Computed values

* CuMgZnF6 (P42nm): r2SCAN meta-GGA atomic volume 11 Å3/atom
* tetragonal Pd$_{14}$MnSb (P4/mmm): r2SCAN meta-GGA bulk modulus 175 GPa
* roquesite (copper indium sulfide): r2SCAN meta-GGA frequency of the strongest IR mode 240 cm⁻¹, intensity of the strongest infrared line 296 km/mol, IR intensity summed over all modes 987 km/mol, largest ω$_{LO}$ among the polar modes 339 cm⁻¹
* Rb4SnGeTe6 (P1): r²SCAN+rVV10 V$_{zz}$ at the Sn nucleus 10.4 ×10²¹ V/m², asymmetry parameter of the electric field gradient at Sn 0.92, V$_{zz}$ at the Ge nucleus 6.95 ×10²¹ V/m², asymmetry parameter of the electric field gradient at Ge 0.87, unsigned quadrupole coupling constant (QCC) of Ge 32.9 MHz, highest NQR transition frequency for Ge 5.14 MHz
* Zr6GaSn (Pm-3): r2SCAN meta-GGA (remark: metallic, and in good metals electrons carry most of the heat) B/G 1.93, longitudinal speed of sound 5.02 km/s, v$_t$ 2.78 km/s, average acoustic velocity 3.10 km/s, Θ$_D$ 331 K, κ$_L$,min 0.76 W m-1 K-1
* tetragonal Ni$_4$Pd$_4$Fe (I4/mmm): PET-OMat-S (machine-learned potential) bulk modulus 137 GPa
* tetragonal Hf$_3$Se$_2$ (I4/mmm), (001) surface: r²SCAN+D4 work function Φ 3.9 eV
* monoclinic ordered AlAs$_{0.75}$Sb$_{0.25}$ (Cm), point defect $\mathrm{Si_{As}}$ (site 3 of 4), site fraction 1/12: r2SCAN meta-GGA length of lattice vector a 13.53 Å, b-axis lattice constant 8.119 Å, lattice parameter c 9.823 Å, average distance from the dopant site to its 4 nearest neighbors 2.472 Å, relative change in volume per atom 0.051 %
* Mn3CuAl4 (Pmmm): r2SCAN meta-GGA bulk modulus 100 GPa
* triclinic V$_2$O$_2$F$_3$ (P$\bar{1}$): r²SCAN+U magnetic transition temperature (MFA) 196 K, Θ$_{CW}$ 127 K, bandwidth of the spin-wave dispersion 158 meV
* a-Sn-Si-Zn-O (cation ratio Sn:Si:Zn = 79:13:8): r²SCAN+rVV10 (remark: a learned potential made the glass) specific mass 5.91 g/cc
* rhombohedral BiIn$_2$RbI$_6$ (R3): HISS bulk modulus 10 GPa
* C10H8ClN3O4 (P21): r²SCAN+rVV10 V$_{zz}$ at the Cl nucleus 35.9 ×10²¹ V/m², asymmetry parameter of the electric field gradient at Cl 0.13, unsigned quadrupole coupling constant (QCC) of Cl 71.0 MHz, highest NQR transition frequency for Cl 35.6 MHz
* orthorhombic V$_3$Nb$_2$B$_6$ (Cmmm): r2SCAN meta-GGA calculated energy gap 0.0 eV
* tetragonal GaAg$_2$BSe$_4$ (I$\bar{4}$): PET-OMAD-S+D3(BJ) (machine-learned potential) elastic constant C$_{11}$ 99.97 GPa, elastic constant C$_{12}$ 70.14 GPa, elastic constant C$_{13}$ 63.64 GPa, elastic constant C$_{33}$ 81.74 GPa, elastic constant C$_{44}$ -33.34 GPa
* monoclinic GaBeLiCl$_4$ (P2$_1$/m): r²SCAN+rVV10 in-plane effective electron mass m*$_e$,∥ 1.5 m₀, n-type DOS effective mass 1.3 m₀, effective DOS N$_c$ (T = 300 K) 3.9e+19 cm^-3, energy separation between the two lowest conduction bands 0.10 eV, m$_h$* 1.0 m₀, in-plane hole mass 1.6 m₀
* orthorhombic Co$_4$Ta$_3$B$_7$ (Cmcm): the learned potential PET-OMATPES, at its own relaxed structure and not DFT's volume V after geometry optimisation with a machine-learned force field 9.31 Å3/atom, MLIP formation energy (MLIP-relaxed structures) -0.498 eV per atom, formation energy with respect to competing phases, with relaxations and energies from the same ML interatomic potential 93 meV per atom
* Tl2BeBr4 (P21/m): r²SCAN+rVV10 mean Tl Bader volume 31.4 Å³, mean Be Bader volume 2.1 Å³, mean Br Bader volume 36.4 Å³
* film of tetragonal PbTiO$_3$ (100) on β-YSF (10$\bar{1}$0): r²SCAN+rVV10 with HSE06 band edges valence band discontinuity ΔE$_v$ (positive if higher in PbTiO$_3$) 0.87 eV, conduction band discontinuity ΔE$_c$ (positive if higher in PbTiO$_3$) 0.19 eV
* triclinic W$_2$CdLi$_2$O$_8$ (P$\bar{1}$): HSE06 hybrid DFT calculated minimum direct energy gap 4.87 eV, calculated E$_{gap}$ with SO coupling 4.62 eV, calculated lowest direct bandgap including spin-orbit interaction 4.83 eV
* rhombohedral dicalcium nitride (Ca$_2$N) (R$\bar{3}$m): LAK formation energy from the elements -0.8 eV per atom
* tetragonal PdAg$_2$F$_6$ (P4$_2$/mnm), free holes: r²SCAN + spin-orbit coupling (remark: The undoped crystal's own electrons and holes change the coefficient by 10 μV/K or more up to 10¹⁸ per cm³ at 600 K and up to 10²⁰ at 900 K, and the second set's often at heavier doping and lower temperature too. Those values, of which some even have their sign reversed, hang on the gap, and on giving electrons and holes the same relaxation time. r2SCAN usually makes a gap too narrow; The holes are so heavy that they may hop rather than move in bands, which the calculation assumes) S at carrier concentration 1e+18 cm⁻³ and T = 900 K -418 μV K⁻¹, S at carrier concentration 1e+20 cm⁻³ and T = 900 K 483 μV K⁻¹, S at carrier concentration 1e+21 cm⁻³ and T = 900 K 301 μV K⁻¹
* C17H15IO2S (P-1): r²SCAN+rVV10 valence-band hole effective mass at an angle of 7° to the reciprocal axis c* 3.1 m₀, hole effective mass at 3° from the a axis 4.2 m₀, hole effective mass at 6° from the normal to the ac plane 34 m₀
* CuPt-type AgPd: DFT (PBEsol) average DOS within approximately ±0.4 eV of the Fermi level 0.511 states/eV per atom
* cubic magnesium oxide (MgO) (Fm$\bar{3}$m), $\mathrm{Ga_{Mg}}$–$\mathrm{Na_{Mg}}$: PBE0 transition level (-2/0) above E$_v$ 6.44 eV
* 3R-zinc indium sulfide: r²SCAN+rVV10 formation energy from the elements -0.8 eV per atom
* AgAsO3 (R-3): r2SCAN meta-GGA dimensionless Fröhlich coupling strength for electrons 1.32, electron polaron binding energy E$_p$ 68 meV, electron polaron mass 0.36 m₀, hole Fröhlich parameter α$_h$ 4.36, binding energy E$_{pol}$ of a hole polaron 235 meV, effective longitudinal optical phonon frequency 50 meV
* α-Al2O3 (R-3c), C on Al's site next to Cl on O's site: PBE0 (remark: C_Al–Cl_O can rearrange into a lower defect) double donor level (+1/+2) above E$_v$ 4.47 eV, donor level (0/+1) above E$_v$ 5.10 eV
* amorphous LaAlO3, interstitial C, mean over sites: HSE06 hybrid DFT (remark: this method failed its lab check; a learned potential made the glass) effective Hubbard U in charge state +3 -1.49 eV, effective Hubbard U in charge state +2 1.75 eV, effective Hubbard U in charge state +1 0.08 eV, effective Hubbard U in charge state 0 -0.18 eV, effective Hubbard U in charge state -1 0.56 eV, effective Hubbard U in charge state -2 -0.03 eV
* tetragonal Ac$_5$NaS$_8$ (I$\bar{4}$): r²SCAN+rVV10 energy separation ΔE to the next valence band 0.00 eV
* monoclinic SnZnAg$_2$Te$_3$S (Cm), free holes: r²SCAN + spin-orbit coupling (remark: The undoped crystal's own electrons and holes change the coefficient by 10 μV/K or more up to 10¹⁹ per cm³ at 300 K, up to 10²⁰ at 600 K and up to 10²⁰ at 900 K, and the second set's often at heavier doping and lower temperature too. Those values, of which some even have their sign reversed, hang on the gap, and on giving electrons and holes the same relaxation time. r2SCAN usually makes a gap too narrow. HSE06 gives these bands a gap of 0.39 eV) S at carrier concentration 1e+18 cm⁻³ and T = 600 K -28 μV K⁻¹, S at carrier concentration 1e+19 cm⁻³ and T = 600 K 55 μV K⁻¹, S at carrier concentration 1e+20 cm⁻³ and T = 600 K 204 μV K⁻¹, S at carrier concentration 1e+21 cm⁻³ and T = 600 K 88 μV K⁻¹
* orthorhombic AlZn$_2$Pt$_2$NiZr$_3$ (Amm2): r2SCAN meta-GGA shear elastic modulus 56.5 GPa, Young's modulus (Y) 151 GPa, ν 0.34, volumetric mass density 9.63 g/cc, inverse volume compressibility 156 GPa, A$_U$ 1.0